crystal, space group, method, result
Sc6GaTe3S2, C2/m, r²SCAN+rVV10, unit-cell volume 523.2 Å³; number of atoms in the cell 24; volume per atom 21.80 Å³
Mn4Ni3PdCu8, P4/mmm, r²SCAN, unit-cell volume 194.1 Å³; number of formula units Z 1
NaSrP3O9, P-1, r²SCAN, unit-cell volume (28 atoms) 368.5 Å³; volume per atom 13.16 Å³
Pb2HgSeTe2, Imm2, HSE, unit-cell volume (12 atoms) 369.1 Å³
Ba3Bi2TeO9, P-3c1, r²SCAN, unit-cell volume 494.7 Å³; number of formula units Z 2; volume per atom 16.49 Å³
HfTaRu2Sb2, I-42d, GGA-PBE, unit-cell volume (Z = 4) 489.4 Å³
face-centered cubic Pd, -, GGA-PBE, unit-cell volume 61.95 Å³; number of atoms in the cell 4; volume per atom 15.49 Å³
In3GaTe2Se2, R3m, r²SCAN+D3(BJ), unit-cell volume (hexagonal axes) 751.0 Å³; number of atoms in the cell 24